Computed values

Within PBEsol on HSE06 bands, p-type carriers in Al7BN8 (space group Cm, #8) is found to have a drift mobility at 300 K of 56 cm²/Vs, a μw (300 K) of 140 cm²/Vs, a carrier diffusion coefficient at 300 K of 1.4 cm²/s, a momentum scattering time (300 K) of 38 fs, a percentage of resistivity due to acoustic-phonon scattering, rounded to the nearest 5 percent of 25 and a conductivity effective mass at 300 K of 1.2 m0.
Within PBEsol on HSE06 bands + SOC, p-type carriers in ordered AlSb0.5As0.5 (space group P-4m2, #115) is found to have a drift mobility at 300 K of 630 cm²/Vs, a μw (300 K) of 110 cm²/Vs, a carrier diffusion coefficient at 300 K of 16 cm²/s, a momentum scattering time (300 K) of 140 fs, a percentage of resistivity due to acoustic-phonon scattering, rounded to the nearest 5 percent of 10 and a conductivity effective mass at 300 K of 0.39 m0.
Within PBEsol on HSE06 bands + SOC, electrons as charge carriers in chalcopyrite-type ZnGeP2 (remark: The power factor isn't converged with the carriers' mesh of wavevectors) is found to have a drift mobility at 300 K of 430 cm²/Vs, a μw (300 K) of 430 cm²/Vs, a carrier diffusion coefficient at 300 K of 11 cm²/s, a momentum scattering time (300 K) of 94 fs and a conductivity effective mass at 300 K of 0.39 m0.
P-type carriers in ordered In0.875Al0.125P (space group F-43m, #216) was studied in PBEsol on HSE06 bands + SOC, where its drift mobility at 300 K equals 150 cm²/Vs, its μw (300 K) equals 160 cm²/Vs, its carrier diffusion coefficient at 300 K equals 3.9 cm²/s, its momentum scattering time (300 K) equals 54 fs, its percentage of resistivity due to acoustic-phonon scattering, rounded to the nearest 5 percent equals 20 and its conductivity effective mass at 300 K equals 0.63 m0.